compound  space group  theory  electric field gradient V_zz at Rh [×10²¹ V/m²]  (V_xx − V_yy)/V_zz at the Rh site
Rh2FeCr  Pmmm  r2SCAN  4.34  0.03